Simulation summary

DFT-r2SCAN run on Sc4NiRu [P4/mmm] finished: elastic constant (C11) = 186 GPa, elastic constant (C12) = 40.5 GPa, elastic constant (C13) = 46.4 GPa, elastic constant (C33) = 111 GPa, elastic constant (C44) = 37.5 GPa, elastic constant (C66) = 32.7 GPa
MPB, on r2SCAN+rVV10 with the gap of HSE06 run on monoclinic AgBSe2 [Cc, #9] finished: least pitch of two waveguides at 1550 nm = 1303 nm
r2SCAN+U run on AlTiW2O8 [P-1] finished: mean Bader basin volume (Al) = 3.3 Å³, mean Bader basin volume (Ti) = 6.9 Å³, mean Bader basin volume (W) = 10.2 Å³, mean Bader basin volume (O) = 11.9 Å³
r2SCAN+SOC run on tetragonal SrB2C2 [I4/mcm, #140], electron carriers (remark: The undoped crystal's own electrons and holes change the coefficient by 10 μV/K or more up to 10¹⁸ per cm³ at 600 K and up to 10¹⁹ at 900 K, and the second set's often at heavier doping and lower temperature too. Those values, of which some even have their sign reversed, hang on the gap, and on giving electrons and holes the same relaxation time. r2SCAN usually makes a gap too narrow. HSE06 gives these bands a gap of 0.85 eV) finished: Seebeck coefficient at 600 K (doping 1e+18 per cm³) = -289 μV/K, Seebeck coefficient at 600 K (doping 1e+19 per cm³) = -398 μV/K, Seebeck coefficient at 600 K (doping 1e+20 per cm³) = -212 μV/K, Seebeck coefficient at 600 K (doping 1e+21 per cm³) = -75 μV/K
r2SCAN+rVV10 run on In4BAs2PSb2 [Cm] finished: energy of mixing from In4BAs3Sb2 and In4BP3Sb2 in the Cm structure = 4.745 meV/atom
DFT-r2SCAN run on monoclinic SrZn2Ge2 [C2/m, #12] finished: plasma frequency = 1.69 eV, rms Fermi velocity = 4.96 ×10⁵ m/s, resistivity times mean free path = 94.2 ×10⁻¹⁶ Ω m², lowest plasma frequency = 1.64 eV, highest plasma frequency = 1.76 eV, resistivity times mean free path along best axis = 89.7 ×10⁻¹⁶ Ω m²
DFT-r2SCAN run on monoclinic Sr2RhIrO6 [C2/m, #12] finished: energy of formation = -1.83 eV per atom
DFT-r2SCAN run on monoclinic HfZr2TaN4 [P2/m, #10] finished: absorption of a small sphere in water (400 to 700 nm) = 44 μm²/μm³, absorption of a small sphere in water (700 to 1350 nm) = 0.71 μm²/μm³
DFT-r2SCAN run on tetragonal SrTi2Bi2O [P4/mmm, #123] (remark: metallic, and in good metals electrons carry most of the heat) finished: bulk over shear modulus = 2.45, longitudinal sound speed = 3.79 km/s, transverse sound speed = 1.95 km/s, mean sound speed = 2.18 km/s, Debye temperature = 228 K, minimum lattice thermal conductivity = 0.53 W/(m K)
r2SCAN with HSE06 band edges run on BiGa2S4 [P4/nnc], N on S's site finished: transition level above valence band (+1/0) = 0.63 eV, transition level below conduction band (+1/0) = 2.67 eV, transition level above valence band (0/-1) = 0.79 eV, transition level below conduction band (0/-1) = 2.51 eV
DFT-r2SCAN run on orthorhombic IrPd2Al2 [Cmmm, #65] (remark: elastically unstable) finished: elastic constant (C44) = -63.8 GPa, elastic constant (C55) = 87.4 GPa, elastic constant (C66) = 73.7 GPa
DFT-r2SCAN run on tetragonal PtS [P42/mmc, #131] finished: nearest neighbours (Pt–S) = 2.32 Å
r2SCAN, harmonic run on ThSi2-type YSi2 finished: lowest optical phonon at Γ (negative if imaginary) by r2SCAN = 112 cm⁻¹, highest phonon at Γ without the LO shift by r2SCAN = 427 cm⁻¹, lowest phonon among the waves that double the cell (negative if imaginary) by r2SCAN = 49 cm⁻¹, most imaginary phonon (negative, or 0 if there is none) by r2SCAN = 0 cm⁻¹, top of the phonon spectrum by r2SCAN = 427 cm⁻¹, mean phonon frequency by r2SCAN = 214 cm⁻¹
DFT-r2SCAN run on tetragonal ZrGeO4 [P-421m, #113] finished: net moment = 0.00 μB per atom
r2SCAN+rVV10 run on P63/mmc Ti2GaC(0001) on P63mc CdS(10-10) (remark: this method failed a lab check: work of separation) finished: work of separation = 2.66 J/m²
r2SCAN+U run on monoclinic BaSr2Y2Cu2PtO10 [Cm, #8] finished: energy above hull = 14 meV/atom, density = 6.51 g/cm³, formation energy with spin-orbit coupling = -2.504 eV/atom